DFT results

| Crystal | Symmetry | Case | Method | Lowest empty surface level below the bottom of the conduction band [eV] | Direction-averaged surface stress (tensile positive) [N/m] |
|---|---|---|---|---|---|
| Sr5Ge2N6(11-1) slab | C2/c | top layer Sr, then N | r2SCAN meta-GGA | 0.62 | 0.7 |